Computed values

Calculations on Mn2O(PO4) [C2/c, no. 15] with hybrid DFT (HSE06) yield a net moment per formula unit of 0.00 μB.
With DFT (PBE), we obtain for rutile palladium(II) fluoride a total spin moment of 0.00 μB per formula unit.
Calculations on LaAl [Pm-3m, no. 221] with DFT (PBE) yield a magnetic moment of 0.00 μB/formula unit.
With r2SCAN+rVV10, we obtain for Tl2HgI4 [Pnma] a M_tot of 0.00 μB per formula unit.
With DFT (r2SCAN), we obtain for LiBeBN2 [P3m1, no. 156] a total magnetic moment of 0.00 μB/formula unit.
Calculations on Ir5In2Sn5 [I4mm, no. 107] with DFT (r2SCAN) yield a magnetic moment of 0.00 μB per formula unit.
With PW91, we obtain for LiFe6Si3Ge [R3m] (remark: another spin order may be lower) a magnetic moment per formula unit of 8.94 μB.
With r2SCAN+rVV10, we obtain for NaCl-type silver(I) iodide a total magnetic moment of 0.00 μB/formula unit.